Computed values

formula & space group & theory & calculated E_g (direct) [eV] & calculated electronic band gap E_g with SOC included [eV] \\
\hline
C14H8Li2O4 & P21/c & DFT-HSE06 & 3.70 & 3.57 \\